Computed values

compound, space group, functional, mean interband ε2 from 800 to 2500 nm
Sr2NiPt2, Immm, DFT (r2SCAN), 24
Ba5Pt5Zn2, C2/m, DFT (r2SCAN), 23
SrPd2Ag, R-3m, DFT (r2SCAN), 22
Y6Ru2In, Immm, DFT (r2SCAN), 35
Sr7Bi3N2, Cmmm, r2SCAN+rVV10, 4.2
CaIrSn2, Cmcm, DFT (r2SCAN), 22
NbCo, Pnma, DFT (r2SCAN), 49
Y6GeTe2S3, C2/m, DFT (r2SCAN), 18
LaY2In9, P4/mmm, DFT (r2SCAN), 38
BaMgCu2Si2, P-3m1, DFT (r2SCAN), 14
V2ReRu, P4/mmm, DFT (r2SCAN), 46
Y6GaSe2S3, C2/m, DFT (r2SCAN), 11
Fe4Rh2Pd3, P-3m1, DFT (r2SCAN), 27
Ba3Sn4Bi4, Immm, r2SCAN+rVV10, 25
SrAlSi, P63/mmc, DFT (r2SCAN), 8.2
HfCo2B2, I4/mmm, DFT (r2SCAN), 19